| formula | case | functional | remark | result |
|---|---|---|---|---|
| cadmium telluride | Sb_i diffusion, zinc-blende, +1 charge state | HSE06 | The search reached its limit of time before it had tried every likely hop, so a lower path is likelier than usual; this method missed its lab check | ΔE_m for three-dimensional migration 0.56 eV |
| aluminum oxide | V_O-mediated Cl_O diffusion, corundum, +1 charge state | RPA+ on r2SCAN's orbitals | At the highest saddle the closed shell isn't the lowest electronic state; this method missed its lab check | migration barrier in the (0 0 1) plane 5.13 eV |
| silicon | V_Si-mediated O_Si diffusion, diamond-cubic, neutral, unpaired electrons: 2 | RPA+ on r2SCAN's orbitals | If the spin changes on the way, to 0 unpaired electrons, the barrier in r2SCAN could be as low as 1.97 eV; If the spin changes on the way, to 0 unpaired electrons, the barrier in HSE06 could be as low as 2.16 eV; In r2SCAN, in the smaller cell, this record's own spin lies at only 1.89 eV at the highest saddle of the path with 0 unpaired electrons; The program warned of lost_moment; this method missed its lab check | ΔE_m for three-dimensional migration 2.26 eV |
| calcium fluoride | H_i diffusion, fluorite-type, +1 charge state | r2SCAN | this method missed its lab check | ΔE_m for three-dimensional migration 0.50 eV |